Within HSE06 + SOC, the GaAs0.9375Sb0.0625/Al0.4375Ga0.5625As interface grown on GaAs(110) is found to have a conduction-band offset (Al0.4375Ga0.5625As minus GaAs0.9375Sb0.0625) of 0.410 eV, a valence-band offset (GaAs0.9375Sb0.0625 minus Al0.4375Ga0.5625As) of 0.365 eV, a theoretical band gap Eg of GaAs0.9375Sb0.0625 of 1.146 eV and a theoretical band gap Eg of Al0.4375Ga0.5625As of 1.921 eV.
Within a dielectric-dependent hybrid + SOC, the KTa0.75Nb0.25O3/PbHfO3 interface grown on PbHfO3(001) (remark: this method failed a lab check: barrier for electrons) is found to have a conduction-band offset (PbHfO3 minus KTa0.75Nb0.25O3) of 0.878 eV.
Within a dielectric-dependent hybrid + SOC, the SrSnO3/Ba0.5Pb0.5Hf0.75Sn0.25O3 interface grown on Ba0.5Pb0.5Hf0.75Sn0.25O3(001) (remark: this method failed a lab check: barrier for electrons) is found to have a conduction-band offset (Ba0.5Pb0.5Hf0.75Sn0.25O3 minus SrSnO3) of 1.392 eV.
Within a dielectric-dependent hybrid + SOC, the β-Al0.5In0.25Ga1.25O3/β-Al0.5In0.5GaO3 interface grown on β-Al0.5In0.5GaO3(001) is found to have a conduction-band offset (β-Al0.5In0.5GaO3 minus β-Al0.5In0.25Ga1.25O3) of -0.156 eV, a theoretical band gap Eg of β-Al0.5In0.25Ga1.25O3 of 4.90 eV and a theoretical band gap Eg of β-Al0.5In0.5GaO3 of 4.66 eV.
Within a dielectric-dependent hybrid + SOC, the β-Al0.5Ga1.5O3/β-Al1.5In0.5O3 interface grown on β-Ga2O3(001) is found to have a conduction-band offset (β-Al1.5In0.5O3 minus β-Al0.5Ga1.5O3) of 0.394 eV, a theoretical band gap Eg of β-Al0.5Ga1.5O3 of 5.391 eV and a theoretical band gap Eg of β-Al1.5In0.5O3 of 6.107 eV.
Within a dielectric-dependent hybrid + SOC, the BiAl0.25Y0.75O3/BaSnO3 interface grown on LaInO3(001) (remark: this method failed a lab check: barrier for electrons) is found to have a conduction-band offset (BaSnO3 minus BiAl0.25Y0.75O3) of -1.781 eV.
Within HSE06 + SOC, In0.625Ga0.375As0.75Sb0.25/GaAs0.0625Sb0.9375 on InAs(001) is found to have a conduction-band offset (GaAs0.0625Sb0.9375 minus In0.625Ga0.375As0.75Sb0.25) of 0.682 eV, a valence-band offset (In0.625Ga0.375As0.75Sb0.25 minus GaAs0.0625Sb0.9375) of -0.268 eV, a theoretical band gap Eg of In0.625Ga0.375As0.75Sb0.25 of 0.134 eV and a theoretical band gap Eg of GaAs0.0625Sb0.9375 of 0.548 eV.
Al0.75Ga0.25Sb/In0.0625Ga0.9375As0.3125Sb0.6875 on InAs(001) was studied in HSE06 + SOC, where its conduction-band offset (In0.0625Ga0.9375As0.3125Sb0.6875 minus Al0.75Ga0.25Sb) equals -0.721 eV, its valence-band offset (Al0.75Ga0.25Sb minus In0.0625Ga0.9375As0.3125Sb0.6875) equals -0.252 eV, its theoretical band gap Eg of Al0.75Ga0.25Sb equals 1.313 eV and its theoretical band gap Eg of In0.0625Ga0.9375As0.3125Sb0.6875 equals 0.341 eV.
the GaAs0.5Sb0.5/In0.25Al0.75As interface grown on In0.315Ga0.685As(001) was studied in HSE06 + SOC, where its conduction-band offset (In0.25Al0.75As minus GaAs0.5Sb0.5) equals 0.206 eV, its valence-band offset (GaAs0.5Sb0.5 minus In0.25Al0.75As) equals 0.890 eV, its theoretical band gap Eg of GaAs0.5Sb0.5 equals 0.808 eV and its theoretical band gap Eg of In0.25Al0.75As equals 1.90 eV.
the In0.625Ga0.375As0.5625Sb0.4375/Al0.6875Ga0.3125Sb interface grown on InAs(110) was studied in HSE06 + SOC, where its conduction-band offset (Al0.6875Ga0.3125Sb minus In0.625Ga0.375As0.5625Sb0.4375) equals 1.02 eV, its valence-band offset (In0.625Ga0.375As0.5625Sb0.4375 minus Al0.6875Ga0.3125Sb) equals 0.0205 eV, its theoretical band gap Eg of In0.625Ga0.375As0.5625Sb0.4375 equals 0.232 eV and its theoretical band gap Eg of Al0.6875Ga0.3125Sb equals 1.27 eV.
Within HSE06 + SOC, the ZnS0.1875Se0.8125/ZnS0.0625Se0.9375 interface grown on ZnS0.1875Se0.8125(110) is found to have a conduction-band offset (ZnS0.0625Se0.9375 minus ZnS0.1875Se0.8125) of 0.017 eV, a valence-band offset (ZnS0.1875Se0.8125 minus ZnS0.0625Se0.9375) of -0.104 eV, a theoretical band gap Eg of ZnS0.1875Se0.8125 of 2.460 eV and a theoretical band gap Eg of ZnS0.0625Se0.9375 of 2.373 eV.
the In0.125Ga0.875As/Al0.625Ga0.375As0.875Sb0.125 interface grown on In0.125Ga0.875As(001) was studied in HSE06 + SOC, where its conduction-band offset (Al0.625Ga0.375As0.875Sb0.125 minus In0.125Ga0.875As) equals 0.552 eV, its valence-band offset (In0.125Ga0.875As minus Al0.625Ga0.375As0.875Sb0.125) equals 0.111 eV, its theoretical band gap Eg of In0.125Ga0.875As equals 1.05 eV and its theoretical band gap Eg of Al0.625Ga0.375As0.875Sb0.125 equals 1.71 eV.
Within HSE06 + SOC, Hg0.4375Zn0.5625S0.125Se0.875/MgS0.6875Se0.3125 on Cd0.625Mg0.375S(001) is found to have a conduction-band offset (MgS0.6875Se0.3125 minus Hg0.4375Zn0.5625S0.125Se0.875) of 1.581 eV, a valence-band offset (Hg0.4375Zn0.5625S0.125Se0.875 minus MgS0.6875Se0.3125) of 1.327 eV, a theoretical band gap Eg of Hg0.4375Zn0.5625S0.125Se0.875 of 1.050 eV and a theoretical band gap Eg of MgS0.6875Se0.3125 of 3.958 eV.
Within HSE06 + SOC, GaAs/Al0.25Ga0.75As on GaAs0.25P0.75(001) is found to have a conduction-band offset (Al0.25Ga0.75As minus GaAs) of 0.0598 eV, a valence-band offset (GaAs minus Al0.25Ga0.75As) of 0.159 eV, a theoretical band gap Eg of GaAs of 1.44 eV and a theoretical band gap Eg of Al0.25Ga0.75As of 1.66 eV. Experiment gives the interface of GaAs with Al0.25Ga0.75As a conduction band offset of 0.2 eV (in size, approximate composition) and a valence band offset of 0.1 eV (in size, approximate composition).
Within a dielectric-dependent hybrid + SOC, AgNbO3/NaTa0.5Sb0.5O3 on Ba0.5Pb0.5TiO3(001) (remark: this method failed a lab check: barrier for electrons) is found to have a conduction-band offset (NaTa0.5Sb0.5O3 minus AgNbO3) of 1.36 eV.
Within HSE06 + SOC, Al0.75Ga0.25As0.6875Sb0.3125/AlAs0.875Sb0.125 on AlAs0.875Sb0.125(110) is found to have a conduction-band offset (AlAs0.875Sb0.125 minus Al0.75Ga0.25As0.6875Sb0.3125) of -0.075 eV, a valence-band offset (Al0.75Ga0.25As0.6875Sb0.3125 minus AlAs0.875Sb0.125) of 0.429 eV, a theoretical band gap Eg of Al0.75Ga0.25As0.6875Sb0.3125 of 1.392 eV and a theoretical band gap Eg of AlAs0.875Sb0.125 of 1.746 eV.
Within HSE06 + SOC, the GaAs0.25Sb0.75/In0.3125Ga0.6875As interface grown on InP(001) is found to have a conduction-band offset (In0.3125Ga0.6875As minus GaAs0.25Sb0.75) of -0.594 eV, a valence-band offset (GaAs0.25Sb0.75 minus In0.3125Ga0.6875As) of 0.549 eV, a theoretical band gap Eg of GaAs0.25Sb0.75 of 0.634 eV and a theoretical band gap Eg of In0.3125Ga0.6875As of 0.589 eV.
Within a dielectric-dependent hybrid + SOC, the β-AlGaO3/β-Al1.5In0.25Ga0.25O3 interface grown on β-AlGaO3(001) is found to have a conduction-band offset (β-Al1.5In0.25Ga0.25O3 minus β-AlGaO3) of -0.070 eV, a theoretical band gap Eg of β-AlGaO3 of 6.349 eV and a theoretical band gap Eg of β-Al1.5In0.25Ga0.25O3 of 6.374 eV.